Ta2Ni9Zn in P-3m1 | r²SCAN | magnetic moment per formula unit 0.00 μB
Sr4Hf5N9 in P21/m | r²SCAN | magnetic moment per formula unit 0.00 μB
EuFe6Al6 in Immm | PBE+U (remark: another spin order may be lower) | magnetic moment per formula unit 3.22 μB
CrIrGa2 in Fm-3m | MS-B86bl | magnetic moment per formula unit 3.14 μB